{"compound": "SC16 AlAs", "method": "GFN1-xTB (tight binding)", "empirical-model Hv [GPa]": 5.359, "isotropic aggregate VP [km s⁻¹]": 5.118, "vt (polycrystal) [km s⁻¹]": 2.851, "ΘD (elastic) [K]": 351.9, "measured": "AlAs (F-43m): longitudinal speed of sound 5.7 km/s (approximate, derived from GaAs/AlAs superlattice line frequencies with elastic model, along growth axis, Raman folded acoustic phonons); AlAs (cubic, F-43m): Debye temperature 417 K (300 K); AlAs (sphalerite, F-43m): microindentation hardness 5 GPa (50 g load)"}